Calculated properties

Calculations on Fe3Ga (Immm) (+2% uniaxial strain along [010], other dimensions held) with HSE06 yield a min. optical phonon freq. at Γ (imag. as negative) of 128.9 cm⁻¹.
With r²SCAN, we obtain for MgGaVO4 (P4_122) a Neel temperature of 41 K, a magnetic transition temperature from mean-field theory (MFT) of 292 K, an asymptotic Curie temperature of -300 K, a bandwidth of the spin-wave dispersion of 78 meV, a maximum spin wave speed c_max of 24 km/s and a smallest spin wave velocity of 5.9 km/s.